trigonal Al4P3As (No. 156) was studied in HLE17, where its mean electron mass equals 0.40 m_e.

Within r²SCAN+rVV10, Cs2TlI3 (Immm) is found to have a mean electron mass of 0.56 m_e.

tetragonal MgCd2HgS4 (No. 121) ([100] axis strained uniaxially by +1.6%) was studied in r²SCAN, where its mean electron mass equals 0.18 m_e.

Within r²SCAN+rVV10, monoclinic FrTlO (No. 12) is found to have a mean electron mass of 0.37 m_e.